DFT results

Compound	Space group	Method	Superconducting temperature at other mu star (0.10) [K]	Superconducting temperature at other mu star (0.16) [K]
Si6Sr	Cmcm	r²SCAN	1.8	0.47
Rh2Sn2Sr	P4/nmm	r²SCAN	0.39	0.00
Ba2Ru2As2N	C2/m	r²SCAN	1.9	0.48
TiW3	P4/mmm	r²SCAN	1.7	0.43